Computed values

B0.58Si0.24Y0.18O0.76N0.573 glass by r2SCAN+rVV10 (remark: a learned potential made the glass) -> longitudinal sound velocity v_l 6.36 km/s, transverse speed of sound 3.52 km/s
Pr2PtO4 (space group Cmce) by r²SCAN (remark: 4f levels left out) -> E_above_hull 11 meV per atom, ρ 8.57 g/cm^3, formation enthalpy with spin-orbit coupling -2.706 eV atom⁻¹